DFT results

compound  space group  case  theory  result
chromium selenide bromide  P3m1  -  r²SCAN+rVV10  Js 0.50 T
Ba2WO5  Pnma  +2% uniaxial strain along [001]  r2SCAN meta-GGA  min. optical phonon freq. at Γ (imag. as negative) 44.17 cm⁻¹; ε∞ (isotropic average) 4.205; static refractive index n(0) averaged over directions 2.051